DFT results

compound  symmetry  method  frequency of the lowest Γ-point optical mode (negative values denote imaginary frequencies) [cm-1]  isotropically averaged linear thermal expansion coefficient (TEC) at room temperature [ppm/K]  mode-averaged Grüneisen parameter at room temperature  molar heat capacity at constant pressure and 300 K [J/(mol K)]  entropy at 298.15 K [J/(mol K)]
PbFBr  P4/nmm, no. 129  DFT (PBEsol)  41.92  30.14  2.175  76.47  130.26